First-principles data

r²SCAN+rVV10 gives TiI3Br (space group P21/m) a cell volume per atom of 41.4 Å³ per atom.

DFT-PBEsol predicts that F₄Rb₂V (space group I4/mmm) (-0.5% biaxial strain parallel to (001)) has a cell volume per atom of 16.6 Å³ per atom.